First-principles data

With r2SCAN+rVV10, we obtain for Y4PS [C2/m] a lattice strain on going from bulk to free-standing monolayer of -0.7 %, a center-to-center distance between adjacent layers in the bulk of 6.26 angstrom and a shortest interlayer contact of 3.76 angstrom.
Calculations on monoclinic Na3Cr2SbTe6 [C2/m] with DFT-HSE06 yield a calculated min. direct gap of 0.62 eV and a calculated fundamental gap including spin–orbit effects of 0.57 eV.
Calculations on Pnma SrNbO3(100) on Fddd Ag2SeO4(011) with r2SCAN+rVV10 with HSE06 band edges (remark: this method failed a lab check: a barrier's change between two metals on one substrate) yield a Schottky barrier Φn of -0.17 eV and a Schottky barrier Φp of 2.21 eV.
Calculations on monoclinic Sr5SnS6 [C2/m] with r2SCAN+rVV10 yield a splitting of the top two valence bands of 0.95 eV.
Calculations on orthorhombic K2BiMoO4(PO4) [Ibca] with DFT-r2SCAN yield a volume per atom of 16.7 Å³ per atom.
Calculations on tetragonal V4WFe [P4/mmm] with DFT-r2SCAN yield a d ln μ/d ln V of the magnetic moment μ of 3.85 and a bulk modulus of 179 GPa.
Calculations on rhombohedral CdZnAsBr [R3m] with r2SCAN+rVV10 yield a real part of the relative permittivity at 633 nm of 9.7 and an optical dielectric constant (imaginary part, 633 nm) of 1.6.
With r2SCAN+rVV10, we obtain for monoclinic Sn2S3 (ditin trisulfide) [P21/m] an average Bader volume of Sn of 19.2 Å³ and an average Bader volume of S of 27.2 Å³.